DFT results

- HfTi2TaNbC5 [Cm], temperature: 700: PET-MAD, anharmonic (SCPH), on a structure that the potential relaxed and DFT didn't vibrational entropy at 700 K by SCPH in a learned potential 356 J/(mol K), temperature from which it is stable by SCPH in a learned potential 0.0 K, anharmonicity σ, without zero-point motion, at 700 K by SCPH in a learned potential 0.23